DFT results

Calculations on ScInTe3 (space group R3c) with r2SCAN+rVV10 yield a total spin moment of 0.00 μB per formula unit.
Calculations on CoNi2Rh3Al6 (space group Pm) with r2SCAN+rVV10 (remark: another spin order may be lower) yield a magnetic moment of 1.10 μB per formula unit.
Calculations on Li2VS2 (space group P-3m1) with r2SCAN+rVV10 yield a total magnetic moment of 0.00 μB per formula unit.
With r2SCAN meta-GGA, we obtain for ScGaB (space group P-6m2) a total spin moment of 0.00 μB per formula unit.
Calculations on LuBr2 (space group P-3m1) with r2SCAN+rVV10 yield a magnetic moment of 0.00 μB per formula unit.
With DFT (PBE), we obtain for SiTe (space group R3m) a magnetic moment of 0.00 μB per formula unit.
With BLYP+SOC, we obtain for SbNiF6 (space group R-3) (remark: another spin order may be lower) a net moment per formula unit of 1.18 μB.
With HSE06+D3, we obtain for TlIrO2 (space group R-3m) a magnetic moment per formula unit of 0.00 μB.